Calculated properties

According to r²SCAN, YBi2O4I [P4/mmm] has a bulk modulus divided by modulus of rigidity of 1.76, a v_l of 4.05 km s⁻¹, a transverse acoustic velocity of 2.30 km s⁻¹, an average sound velocity of 2.56 km s⁻¹, a Debye temperature of 288 K and an amorphous limit of the lattice thermal conductivity of 0.69 W/(m·K). According to r2SCAN with HSE06 band edges, Ni on Cu's site in Cu2CdGeSe2S2 [Fmm2] (in the growth that favours it most) has a defect formation energy of the +1 charge state for E_F at the valence band edge of 0.09 eV, a defect formation energy of the 0 charge state for E_F at the valence band edge of 0.78 eV and a defect formation energy of the -1 charge state for E_F at the valence band edge of 2.22 eV. At the r²SCAN level, La3InGa2 [P4/mmm] shows a bulk modulus of 54 GPa. At the r2SCAN+U level, the (001) facet of Sc3WO7 [C2221] (2 O termination above ScW, from the bulk band edges) shows a surface IP of 5.22 eV. According to SCAN, Y2ZnAl [Amm2] (remark: doubtful: it includes the strain energy of another functional's geometry) has an energy per atom referenced to the Fm-3m structure of 14.10 meV per atom. According to r2SCAN shifted to the HSE06 gap, CsEr2Cu3S5 [Cmcm] has a refractive index along the a axis at 589 nm of 2.74, an index of refraction along b at a wavelength of 589 nm of 2.75 and a refractive index at 589 nm for light polarized along c of 2.85. At the GW (G₀W₀@r2SCAN) level, cobalt tetraborate [Cmcm] shows a calculated minimum direct band gap of 5.40 eV, a calculated band gap with SOC of 5.36 eV, a Z factor at the valence band edge of 0.74 and a Z(CBM) of 0.74. According to rSCAN, Ti3ZnGa3Ge2 [P-62m] has a calculated E_gap of 0.00 eV. According to r2SCAN with HSE06 band edges, interstitial H in double perovskite Ba2YSbO6 [Fm-3m] (in the growth that favours it most) has a formation energy (E_F = E_g/2) of 1.57 eV. At the r2SCAN+rVV10 level, C13H8AgF3N4O3S2 [P-1] shows an average volume of fluorine atoms by Bader partitioning of 15.4 Å3. According to r2SCAN+U, Li3NiAl2O6 [P-1] has a hull distance of 2 meV per atom and a density ρ of 3.91 g/cm3. At the r²SCAN level, Ti5MnFe4 [P4/mmm] shows a second-order elastic constant C11 of 373 GPa, a second-order elastic constant C12 of 99.4 GPa, a second-order elastic constant C13 of 73.6 GPa, a second-order elastic constant C33 of 347 GPa, a second-order elastic constant C44 of 80.3 GPa and a second-order elastic constant C66 of 86.8 GPa. According to r2SCAN+rVV10, C6H10NNaO9S [P-1] has a closest O–H contact distance of 0.97 Å, a closest C–H contact distance of 1.08 Å, a closest O–N contact distance of 1.22 Å, a closest C–O contact distance of 1.32 Å, a C–C nearest-neighbor distance of 1.37 Å and a closest O–S contact distance of 1.44 Å. According to r2SCAN+rVV10, Ba5AlI5 [C2/m] has a Fermi-level density of states g(E_F) in the presence of SOC of 0.27 per eV per atom. At the r2SCAN with spin–orbit coupling level, electron carriers in weberite-type La3NbO7 [Pnma] shows a peak relaxation-time-normalized power factor at 300 K of 12 ×10¹⁰ W/(m K² s), a peak relaxation-time-normalized power factor at 600 K of 22 ×10¹⁰ W/(m K² s) and a peak relaxation-time-normalized power factor at 900 K of 33 ×10¹⁰ W/(m K² s). According to r²SCAN, Sc2TaCo3 [Cmmm] has an imaginary part of the interband dielectric function at 0.5 eV of 40, an imaginary part of the interband dielectric function at 0.75 eV of 17, an imaginary part of the interband dielectric function at 1 eV of 16, an imaginary part of the interband dielectric function at 1.25 eV of 14, an imaginary part of the interband dielectric function at 1.5 eV of 15 and an imaginary part of the interband dielectric function at 2 eV of 17. According to GFN1-xTB (tight binding), ordered Si0.5Ge0.5 [P63/mmc] has a calculated E_gap of 0.00 eV. In the lab, Si0.5Ge0.5 (alloy, amorphous) shows an optical gap of 1.43 eV (film, hydrogenated a-Si,Ge:H, about 50 at.% Ge, magnetron sputtered, Tauc plot). According to r²SCAN, Sr2CaPt7B2 [R-3m] (remark: metallic, and in good metals electrons carry most of the heat) has a bulk modulus divided by modulus of rigidity of 2.20, a v_l of 4.22 km s⁻¹, a transverse acoustic velocity of 2.24 km s⁻¹, an average sound velocity of 2.51 km s⁻¹, a Debye temperature of 290 K and an amorphous limit of the lattice thermal conductivity of 0.73 W/(m·K). At the r²SCAN level, W3Pt2N [P4132] shows a CIE 1976 lightness of 81, a redness (a*) of 1, a b* value of 1 and a chroma in the CIE L*a*b* colour space of 2. According to PET-MAD-S 1.6 (machine-learned potential), Cs2CdHgSb2 [P-6m2] has a heat of formation of -0.51 eV/atom. According to r2SCAN+rVV10 shifted to the HSE06 gap, SnAs2Se4 [R-3m] has a calculated E_onset − E_g of 0.27 eV, a direct optical absorption onset E_onset at 10 μm⁻¹ of 0.99 eV, a direct absorption coefficient at 589 nm of 94 per μm and a theoretical maximum power conversion efficiency of a 0.5 μm thick solar cell from direct absorption of 15.1 %. According to r2SCAN+rVV10 shifted to the HSE06 gap, AgIrCl6 [C2] has a refractive index for 589 nm light polarised at an angle of 3° to the a-axis of 1.61, an index of refraction along b at a wavelength of 589 nm of 2.15 and an index of refraction at 589 nm almost perpendicular to the ab-plane of 2.13. According to r2SCAN+rVV10, Al4SnSb2Se [I-42m] has an average volume per atom of 27.9 Å^3/atom. According to r²SCAN, LiTaTeO6 [P42nm] has a modulus of rigidity (G) of 82 GPa and a Young's modulus of 207 GPa.